Simulation summary

Calculations on an As_{Se} center (site 3 of 3) in antimony selenide (P21/m) (sublattice concentration 1/24) with HSE06 yield a calculated HOMO-LUMO gap of 0.000 eV.
With r2SCAN, we obtain for PdSbAs (P213) a lightness (L*) of 82, an a* of 1, a CIE b* of 0.00 and a chroma (C*ab) of 1.
Calculations on double perovskite cesium sodium scandium chloride (Fm-3m) with r2SCAN+rVV10 yield an electron effective mass m* of 4.10 mₑ.
Calculations on a film of AgMg(110) on MoSi-ended Mo3Si(001) (A15 type) with r2SCAN+rVV10 yield a separation work of 2.56 J/m², a work of adhesion Wad (at most 2γ_metal) of 2.18 J/m², a θc of 0 degrees and an interfacial distance of 2.36 Å.
Calculations on SrTeS3 (Pna21) with r2SCAN+rVV10 yield a constant-volume specific heat (Cv, 298 K) of 0.374 J/(g K).
Calculations on K3OBr (P4/mbm) with r2SCAN+rVV10 yield an electric field gradient Vzz at O of 0.065 ×10²¹ V/m², a ηQ(O) of 0.00, a magnitude of the O quadrupole coupling constant of 0.040 MHz, a position of the highest-frequency peak in the oxygen NQR spectrum of 0.012 MHz, an electric field gradient Vzz at Br of 0.44 ×10²¹ V/m² and a ηQ(Br) of 0.67.
Calculations on magnesium gallium selenide (R-3m) with rev-vdW-DF2 yield a total magnetic moment per atom of 0.00 Bohr magnetons per atom.
With r2SCAN+rVV10 shifted to the HSE06 gap, we obtain for C14H8CuN8 (Cc) a n (E ∥ c, λ = 589 nm) of 1.54, an index of refraction for 589 nm light polarized perpendicular to the bc-plane of 1.93 and a refractive index n along [010] at λ = 589 nm of 1.98.
With AM05, we obtain for ordered Hg0.375Zn0.625S0.75Se0.25 (P3m1) (under biaxial strain of +1.6% in the (0001) plane) (remark: doubtful: the gap is so narrow that the bands may be crossed or inverted) a calculated band gap of 0.08 eV.
With r2SCAN+rVV10, we obtain for a randomly substituted solid solution of PtxIr1−xS2 (x = 0.952) (P-3m1) a cell volume per atom of 18.2 A^3/atom.
Calculations on La2Te2S (Cmc21) with r2SCAN+rVV10 yield a constant-volume specific heat (Cv, 298 K) of 0.213 J/(g K).
Calculations on YAg2Al5 (Immm) with r2SCAN yield a cell volume per atom of 18.7 A^3/atom.
Calculations on YZrNi4Ga2 (P-6m2) with r2SCAN yield an electric field gradient Vzz at Ga of 10.6 ×10²¹ V/m², a ηQ(Ga) of 0.00, a magnitude of the Ga quadrupole coupling constant of 43.6 MHz and a position of the highest-frequency peak in the gallium NQR spectrum of 21.8 MHz.
With RPA+ on HSE06's orbitals, we obtain for diffusion of interstitial nickel in gallium oxide (β-phase, q=+2, unpaired electrons: 2) (remark: this method missed its lab check) a barrier height for migration in the [0 1 0] direction of 0.55 eV.
Calculations on SNAS (Sr3Al3NbSi2O14) with r2SCAN yield a Si c-axis RMS displacement at 298 K of 0.068 Å, a √⟨u_⊥c²⟩ of Si at 298 K of 0.070 Å, an O c-axis RMS displacement at 298 K of 0.085 Å and a √⟨u_⊥c²⟩ of O at 298 K of 0.094 Å.
With MS-PBEl, we obtain for kesterite Ag2ZnSiS4 a cell volume per atom of 21.1 A^3/atom.